## EuCdGeSe4 (Ama2)
r2SCAN+D4 results
unit cell volume: 756.6 Å³
number of formula units Z: 4

## Sb2B3N5 (I-4m2)
SCAN+rVV10 results
unit cell volume (20 atoms): 185.6 Å³

## GeSe2O6 (No. 14)
GGA-PBEsol results
unit cell volume (18 atoms): 252.1 Å³

## Rb2BeSiTe2Se2 (No. 15)
r2SCAN+rVV10 results
unit cell volume: 1972 Å³
number of atoms in the cell: 64

## V7Pt (No. 229)
r²SCAN results
unit cell volume (16 atoms): 213.5 Å³

## Ge3Si3N8 (No. 166)
rSCAN results
unit cell volume (hexagonal axes): 381.5 Å³
number of atoms in the cell: 42
volume per atom: 9.084 Å³

## Na2YKI5Br (No. 1)
GGA-PBEsol results
unit cell volume (10 atoms): 400.2 Å³

## Mn2SiO4 (No. 62)
r2SCAN+U results
unit cell volume: 325.6 Å³
number of formula units Z: 4

## LuAc2AlO6 (No. 148)
r²SCAN results
unit cell volume (hexagonal axes, Z = 3): 398.4 Å³

## La4GeSb (P21/m)
r²SCAN results
unit cell volume (12 atoms): 397.4 Å³

## CuGePTe (R3m)
HSEsol results
unit cell volume (hexagonal axes): 268.8 Å³
number of atoms in the cell: 12

## MgCd2MoO6 (No. 146)
r²SCAN results
unit cell volume (hexagonal axes, 30 atoms): 347.7 Å³

## LiAlO2 (No. 156)
GGA-PBEsol results
unit cell volume (4 atoms): 39.87 Å³

## In3AlSbAs3 (No. 38)
GGA-PBEsol results
unit cell volume (16 atoms): 454.4 Å³

## LuSiS (No. 129)
r2SCAN+SOC results
unit cell volume: 113.0 Å³
number of formula units Z: 2

## Y5Co4Si6 (No. 71)
GGA-PBE results
unit cell volume (30 atoms): 528.0 Å³
volume per atom: 17.60 Å³

## MnRhAs (No. 129)
r²SCAN results
unit cell volume: 84.18 Å³
number of atoms in the cell: 6
volume per atom: 14.03 Å³

## K2LuTlI6 (No. 146)
GGA-PBEsol results
unit cell volume (hexagonal axes): 1335 Å³
number of formula units Z: 3

## Rb5I3Br2 (No. 12)
r2SCAN+rVV10 results
unit cell volume: 901.4 Å³
number of formula units Z: 2

## AlGa3P3As (No. 38)
GGA-PBE results
unit cell volume (16 atoms): 349.4 Å³

## BaSrF4 (P4/mmm)
PET-MAD-S 1.6 (machine-learned potential) results
unit cell volume: 107.6 Å³
number of formula units Z: 1

## Hf24Os30Ga11 (I4/m)
r²SCAN results
unit cell volume (Z = 2): 2119 Å³
volume per atom: 16.30 Å³

## V3WGa2C2 (No. 156)
r2SCAN+SOC results
unit cell volume (8 atoms): 97.08 Å³

## MgAlGaSnAs4 (No. 82)
GGA-PBEsol results
unit cell volume (Z = 2): 400.0 Å³

## Mg6SbPN2 (No. 121)
r²SCAN results
unit cell volume (Z = 2): 308.2 Å³
volume per atom: 15.41 Å³

## cubic K3Sb
MACE-MPA-0 (machine-learned potential) results
unit cell volume (Z = 4): 599.4 Å³

## MgO2 (No. 166)
DFT-LDA results
unit cell volume (hexagonal axes): 88.74 Å³
number of atoms in the cell: 9
volume per atom: 9.860 Å³

## FeBi6O12 (No. 148)
r²SCAN results
unit cell volume (hexagonal axes, Z = 3): 824.9 Å³

## Sc2PbSnO6 (P4/mmm)
r²SCAN results
unit cell volume (Z = 1): 141.1 Å³
volume per atom: 14.11 Å³

## MgGaAlTe4 (No. 82)
r²SCAN results
unit cell volume (Z = 2): 458.6 Å³
volume per atom: 32.76 Å³

## La5SiTe4 (No. 87)
r2SCAN+rVV10 results
unit cell volume (Z = 2): 663.6 Å³

## BaCu6O4 (Pbcn)
r2SCAN+U results
unit cell volume: 678.9 Å³
number of formula units Z: 4
volume per atom: 15.43 Å³